DFT results

compound & space group & theory & remark & formation energy from the elements [eV/atom] \\
\hline
LaMnFeSi2 & I-4m2 & LAK & doubtful: it includes the strain energy of another functional's geometry & -0.44 \\
Sn$_3$AgPd$_4$Ca$_2$ & P$\bar{4}$m2 & r2SCAN & - & -0.62 \\
MnRh4CuIn2 & P4/mmm & r2SCAN & - & -0.38 \\
CoCr3Te8 & C2/m & r2SCAN+rVV10 & - & -0.29 \\
Ba2PdAu3Bi4 & P-4m2 & r2SCAN+rVV10 & - & -0.59 \\
FeLa$_4$Sb$_2$S$_{10}$ & Pbcm & PBE0 & - & -1.64 \\
La$_5$Sb$_4$S & I4/m & r2SCAN+rVV10 & - & -1.69 \\
HfTe6Cl6 & Pbcm & r2SCAN+rVV10 & - & -1.01 \\